Computed values

[r2SCAN] Y2TiN2 in P21/m: density = 5.21 g/cm³, energy above competing phases = 158 meV/atom, cohesive energy = 5.96 eV/atom, states at Fermi level = 0.34 per eV per atom